{"compound": "SrCuAl2", "space_group": "R3m", "method": "r²SCAN", "average partial charge on strontium by Bader partitioning [e]": 1.32, "average partial charge on copper by Bader partitioning [e]": -2.02, "average partial charge on aluminum by Bader partitioning [e]": 0.35}
{"compound": "CoNi2InN", "space_group": "P4/mmm", "method": "r2SCAN with spin–orbit coupling", "spin-only magnetisation [T]": 0.27}